When anti-CdI2-type Ti2O (space group P-3m1, trigonal) is calculated with DFT (r2SCAN), the rms displacement along one axis at 0 K (Ti) is 0.039 Å and the rms displacement along one axis at 0 K (O) is 0.052 Å.
We ran r2SCAN+rVV10 on C10H22O4 (space group P21/c) and found that its mean electron effective mass is 3.50 m_e.
We ran r2SCAN+rVV10 on KLiAg2I4 (space group I222) and found that its quadrupole coupling size (I) is 486 MHz and its highest NQR line (I) is 144 MHz.
We ran DFT (r2SCAN) on BaAgZnF6 (space group C2, monoclinic) and found that its nearest neighbours (Zn–F) is 1.96 Å, its nearest neighbours (Ag–F) is 2.11 Å and its nearest neighbours (Ba–F) is 2.57 Å.
We ran r2SCAN+rVV10 on Sr2Au2Bi3 (space group C2/m, monoclinic) and found that its states at the Fermi level per eV per atom of its element (Sr 4d) is 0.23, its states at the Fermi level per eV per atom of its element (Au 5d) is 0.056, its states at the Fermi level per eV per atom of its element (Bi 6s) is 0.022 and its states at the Fermi level per eV per atom of its element (Bi 6p) is 0.33.
We ran DFT (r2SCAN) on Sr2Rh3AgSn4 (space group P-4m2, tetragonal) and found that its field gradient Vzz (Sr) is 1.81 ×10²¹ V/m², its field gradient's asymmetry (Sr) is 0.65, its quadrupole coupling size (Sr) is 13.3 MHz, its highest NQR line (Sr) is 2.15 MHz, its field gradient Vzz (Ag) is 6.08 ×10²¹ V/m² and its field gradient's asymmetry (Ag) is 0.00.
We ran DFT (r2SCAN) on SrAu2Sb (space group Cmcm, orthorhombic) and found that its wavelength (dip in reflectance) is 690 nm and its reflectance (dip in reflectance) is 46 %.
We ran r2SCAN with HSE06 band edges on Ni on Zr's site in CaZr2TeO8 (space group Cmmm) and found that its unpaired electrons (charge +2) is 0.00, its unpaired electrons (charge 0) is 0.00, its unpaired electrons (charge -1) is 1, its unpaired electrons (charge -2) is 2 and its unpaired electrons (charge -4) is 2.
When ZnBeTe2 (space group Pmn21, orthorhombic) is calculated with r2SCAN+rVV10, the shear modulus is 31.9 GPa, the Young's modulus is 80.4 GPa, the Poisson ratio is 0.26, the density is 5.44 g/cm³, the hydrostatic bulk modulus is 55.8 GPa and the universal anisotropy index is 0.22.
We ran DFT (r2SCAN) on Mo6Co7 (space group R-3m) (at 600 K) and found that its cubic forces at classical thermal displacements percent of harmonic is 18, its four phonon percent of heat carrying phonons scattering is 11 and its tunnelling percent of conductivity is 6.
When spinel HgCr2S4 is calculated with DFT-PBEsol, the net magnetic moment is 0.85 μB/atom. Experimentally, it has a saturation moment per atom of 0.78 μB (spinel, in a saturating field, metamagnetic, spiral order in zero field).
We ran r2SCAN+rVV10 with HSE06 band edges on the cubic PbSe (110)/tetragonal GeO2 (110) interface, lattice match 2 and found that its valence offset (film less substrate) is 3.17 eV and its conduction offset (film less substrate) is -0.267 eV.
When rhombohedral RbNdO2 (0001) with a zircon GdVO4 (100) overlayer is calculated with r2SCAN+rVV10, the work of separation is 0.44 J/m², the shortest distance across is 2.94 Å and the interface dipole is 2.71 eV.
When Sn vacancy in 2H-SnS2 (space group P-3m1) is calculated with hybrid DFT (HSE06) (remark: further charges may be stable), the transition level above valence band (+4/+2) is 0.99 eV, the transition level below conduction band (+4/+2) is 1.32 eV, the transition level above valence band (+2/0) is 1.00 eV, the transition level below conduction band (+2/0) is 1.32 eV, the transition level above valence band (0/-2) is 2.17 eV and the transition level below conduction band (0/-2) is 0.15 eV.
We ran hybrid DFT (HSE06) on CrNbF6 (space group P-1, triclinic) and found that its computed band gap is 2.47 eV.
We ran r2SCAN+D3(BJ) on In4Se3S (space group R3m) and found that its volume is 28.7 Å³/atom.
We ran DFT (r2SCAN) on Cs2Mo5O16 (space group C2/c, monoclinic) and found that its distance to the next valence band is 0.00 eV.
When the (100) surface of orthorhombic Sr2Ge (space group Pnma) (ending in Sr over Sr and 2 Ge, from the bulk band edges) is calculated with hybrid DFT (HSE06), the surface ionization energy is 2.36 eV.
We ran r2SCAN+U on Li4MnHfO6 (space group C2) and found that its site moments (Mn) is 2.63 μB.
We ran PET-OMAD-S (machine-learned potential) on PtPd3 (space group P-6m2, hexagonal) and found that its formation energy is 0.00 eV/atom.
When tetragonal CaWO4 ((001) biaxial strain, ε = +0.75%) is calculated with DFT (r2SCAN) (remark: without LO-TO splitting), the highest zone-center phonon frequency is 922 cm-1. Experiment gives unstrained CaWO4 (scheelite, I41/a) a highest zone-centre phonon of 912 cm⁻¹ (single crystal, Raman, Ag mode).
We ran DFT-PBEsol on Si4C3Ge (space group Pmm2, orthorhombic) ((001) biaxial strain, ε = +1%) and found that its lowest optical phonon at the zone centre (negative if imaginary) is 138.3 cm⁻¹.
We ran DFT (r2SCAN) on Ba2Pt2Ag (space group Immm, orthorhombic) and found that its plasma frequency is 3.43 eV, its rms Fermi velocity is 6.18 ×10⁵ m/s, its resistivity times mean free path is 27.9 ×10⁻¹⁶ Ω m², its lowest plasma frequency is 2.15 eV, its highest plasma frequency is 4.40 eV and its resistivity times mean free path along best axis is 20.9 ×10⁻¹⁶ Ω m².
When SrRu3O9 (space group P21/m, monoclinic) is calculated with DFT (r2SCAN), the elastic constant (C11) is 224 GPa, the elastic constant (C12) is 45.7 GPa, the elastic constant (C13) is 115 GPa, the elastic constant (C22) is 322 GPa, the elastic constant (C23) is 27.4 GPa and the elastic constant (C33) is 216 GPa.
When cubic Ge (110) with a body-centered cubic Ta (110) overlayer is calculated with r2SCAN+rVV10, the shortest distance across is 2.53 Å and the interface dipole is 0.322 eV.
When LaPS4 (space group P21/m, monoclinic) is calculated with r2SCAN+rVV10, the electrons per atom (filled shells, La 5d) is 1.7, the electrons per atom (filled shells, La 4f) is 0.2, the band centre from the valence band top (filled shells, La 4f) is -1.66 eV, the electrons per atom (filled shells, P 3p) is 2.8, the electrons per atom (filled shells, S 3p) is 4.6 and the band centre from the valence band top (filled shells, S 3p) is -2.46 eV.
When the (10-1) surface of La2MgGeO6 (space group P-1) is calculated with DFT (r2SCAN), the surface energy is 1.20 J/m2.
When FeCoNi2 (space group P4/mmm) is calculated with DFT (r2SCAN), the volume is 10.9 Å³/atom.
When BaSeBr (space group Immm, orthorhombic) is calculated with DFT-PBEsol, the elastic Debye temperature is 115.5 K.
We ran DFT (r2SCAN) on Ca2PuHfN4 (space group P2/m, monoclinic) and found that its sizes of spin moments (with spin-orbit coupling, Pu) is 3.43 μB and its net spin moment (with spin-orbit coupling) is 3.83 μB per formula unit.
We ran DFT (r2SCAN) on Sr2Pt6AlP (space group R-3m, rhombohedral) and found that its bulk modulus is 123 GPa.
We ran DFT (r2SCAN) on Bi4TeSO12 (space group C222, orthorhombic) (remark: doubtful: two programs disagree under PBEsol) and found that its hole mass (harmonic mean over directions) is 1.634 m_e.